DFT results

Q: What does r2SCAN+rVV10 give for F-43m CuCl(100) on I-42d ZnSiAs2(100), fit 3?
A: The work of separation is 0.94 J/m², the shortest distance across is 2.23 Å and the interface dipole is -0.31 eV.

Q: What does r2SCAN+rVV10 give for an In(101)/MoC(10-10) stack, coincidence cell 4?
A: The work of separation is 1.94 J/m², the shortest distance across is 2.27 Å and the contact potential is -1.47 eV.

Task: estimate the r2SCAN+rVV10 result for Al(001)/wurtzite-structured BeO(10−10) (remark: this method failed a lab check: a work of adhesion's change between two substrates).
Answer: work of separation 0.47 J/m², work of adhesion (at most twice the metal's surface energy) 0.47 J/m² and contact angle 127 degrees

Q: What does r2SCAN+rVV10 give for a GeSe(001)/Ba2TiO4(10-1) stack?
A: The work of separation is 0.764 J/m², the shortest distance across is 1.84 Å and the interface dipole is 1.64 eV.